Calculated properties

Within r2SCAN+rVV10, BaSiN2 [Cmce] is found to have a shear modulus of 42 GPa and a Young's modulus (Y) of 111 GPa.